When MgSb4Te7 [P-3m1] is calculated with DFT-r2SCAN, the net moment is 0.00 μB/formula unit. We ran DFT-PBE on NaAlH4 (sodium aluminum hydride) [P-1] and found that its net moment is 0.00 μB/formula unit. We ran DFT-PBEsol on Fe5Ni6Ga [C2/m] (remark: another spin order may be lower) and found that its net moment is 15.52 μB/formula unit. We ran DFT-HSE06 on Li3ClF6 [Cmmm] and found that its net moment is 0.00 μB/formula unit. When Co2GeSi [Pmn21] is calculated with RPBE (remark: another spin order may be lower), the net moment is 0.75 μB/formula unit. When HfWFe4 [P6_3mc] is calculated with DFT-PBEsol (remark: doubtful; another spin order may be lower), the net moment is 1.02 μB/formula unit. We ran DFT (LDA) on CdZnV4O8 [F-43m] (remark: another spin order may be lower) and found that its net moment is 1.91 μB/formula unit. We ran DFT-r2SCAN on CdFeF5 [Immm] and found that its net moment is 0.00 μB/formula unit. We ran DFT-PBEsol on K2PoF6 [P-31m] and found that its net moment is 0.00 μB/formula unit. We ran r²SCAN+rVV10 on Rb2Al2Sb2O7 [P-3m1] and found that its net moment is 0.00 μB/formula unit. We ran r²SCANh on BeAlBS4 [Pnma] and found that its net moment is 0.00 μB/formula unit. We ran DFT-PBE on CaOsBeH6 [R3m] and found that its net moment is 0.00 μB/formula unit. When GdCu3P3 [P6_3/mmc] is calculated with PBE+U, the net moment is 0.00 μB/formula unit. We ran PW91 on Fe2Ni [I4/mmm] and found that its net moment is 5.91 μB/formula unit. When CaZnTeSe [R3m] is calculated with r²SCAN+rVV10, the net moment is 0.00 μB/formula unit. We ran optB86b-vdW on Sn2Sb2Po5 [P-3m1] and found that its net moment is 0.00 μB/formula unit.